First-principles data

We ran r2SCAN on orthorhombic La3PtCu3 intermetallic [Imm2] and found that its unit-cell volume is 334.3 Å³, its number of formula units Z is 2 and its volume per atom is 23.88 Å³.
When tetragonal Y5Bi4As (yttrium bismuth arsenide) [I4/mmm] is calculated with r2SCAN+rVV10, the cell volume V (Z = 2) is 596.6 Å³ and the volume per atom is 29.83 Å³.